Calculated properties

Compound & Method & Remark & Result \\
\hline
crystalline MoScC$_{2}$ electrode on Al$_{2}$O$_{3}$, with 4.5 interfacial O atoms per nm² & r2SCAN with HSE06 band edges & a learned potential made the glass; doubtful & Schottky barrier height for holes 4.302 eV \\
GaN channel with a Ti$_{0.8}$Pr$_{0.2}$O$_{1.9}$ dielectric & r2SCAN with hybrid band edges & a learned potential made the glass; 4f levels left out & valence band offset (barrier for holes) 0.809 eV \\
crystalline VN on amorphous ZrO2 with 4.5 O/nm² between them & r2SCAN with HSE06 band edges & a learned potential made the glass; doubtful & Schottky barrier height for holes 2.803 eV \\
crystalline Pd3Pt on amorphous HfO2 with 7 O/nm² between them & r2SCAN with HSE06 band edges & a learned potential made the glass; doubtful & Schottky barrier height for holes 1.417 eV \\
crystalline Al electrode on HfSiO$_{4}$, with 4.5 interfacial O atoms per nm² & r2SCAN with HSE06 band edges & a learned potential made the glass; doubtful & Schottky barrier height for holes 5.095 eV \\
film of monoclinic Ta$_{2}$Se$_{3}$(10$\bar{1}$) on cubic PbS(110) & r2SCAN+rVV10 with HSE06 band edges & this method failed a lab check: a barrier's change between two metals on one substrate & Schottky barrier height for holes 0.40 eV \\
largely disordered Au$_{3}$Al electrode on Al$_{2}$O$_{3}$, with 4.5 interfacial O atoms per nm² & r2SCAN with HSE06 band edges & a learned potential made the glass; doubtful & Schottky barrier height for holes 3.082 eV \\
GaN channel with a Hf$_{2}$Lu$_{2}$O$_{7}$ dielectric & r2SCAN with hybrid band edges & a learned potential made the glass & valence band offset (barrier for holes) 1.087 eV \\
HfTi electrode on SiO$_{2}$ & r2SCAN with HSE06 band edges & a learned potential made the glass; doubtful & Schottky barrier height for holes 5.535 eV \\
crystalline Ti electrode on Al$_{2}$O$_{3}$, with 2 interfacial O atoms per nm² & r2SCAN with HSE06 band edges & a learned potential made the glass; doubtful & Schottky barrier height for holes 4.729 eV \\
amorphous Ta0.6B0.4O2.1 on GaN & r2SCAN with hybrid band edges & a learned potential made the glass & valence band offset (barrier for holes) 1.626 eV \\
1L PbI$_{2}$ in contact with VSe$_{2}$ & r2SCAN+rVV10 with HSE06 band edges & this method failed a lab check: a barrier's change between two contacts, against spectra & Schottky barrier height for holes 1.62 eV \\
Si channel with a Ti$_{0.9}$Y$_{0.1}$O$_{1.95}$ dielectric & r2SCAN with hybrid band edges & a learned potential made the glass; this method failed its lab check & valence band offset (barrier for holes) 3.373 eV \\
GaN channel with a Zr$_{0.8}$Ti$_{0.2}$O$_{2}$ dielectric & r2SCAN with hybrid band edges & a learned potential made the glass & valence band offset (barrier for holes) 1.035 eV \\
I41md NbAs(001) on Ia-3 AgSbF6(100) & r2SCAN+rVV10 with HSE06 band edges & this method failed a lab check: a barrier's change between two metals on one substrate & Schottky barrier height for holes 3.21 eV \\
Tc3Ir on amorphous Al2O3 & r2SCAN with HSE06 band edges & a learned potential made the glass; doubtful & Schottky barrier height for holes 3.942 eV \\